DFT results

DFT (r2SCAN) run on tetragonal Ba3CaAg4 (P4/mmm, No. 123) (remark: metallic, and in good metals electrons carry most of the heat) finished: bulk/shear modulus ratio = 2.15, longitudinal wave speed c_L = 2.79 km/s, sound velocity v_T (shear mode) = 1.50 km/s, Debye-averaged speed of sound = 1.67 km/s, θ_Debye = 157 K, minimum lattice thermal conductivity = 0.32 W/m·K